DFT results

At the r2SCAN level, RuRhPt2 [P4mm] shows a states at the Fermi level of 0.85 per eV per atom.
At the r2SCAN+rVV10 level, α″-Cd3As2 shows a states at the Fermi level of 0.003 per eV per atom.
According to r2SCAN+rVV10, Y4S3 [R-3m, No. 166] has a states at the Fermi level of 0.36 per eV per atom.
According to r2SCAN, Al12Ru4Tb3 [P63/mmc, No. 194] has a states at the Fermi level of 0.38 per eV per atom.
According to r2SCAN+U, CoSr2O4 [Pmmn, No. 59] has a states at the Fermi level of 0.047 per eV per atom.
At the r2SCAN level, AlGa2Pd4Sr [R-3m, No. 166] shows a states at the Fermi level of 0.46 per eV per atom.
According to r2SCAN, Sn2Al3AgLa3 [P-62m, No. 189] has a states at the Fermi level of 0.44 per eV per atom.
According to r2SCAN, Ga2Nb3 [P4/mbm, No. 127] has a states at the Fermi level of 0.37 per eV per atom.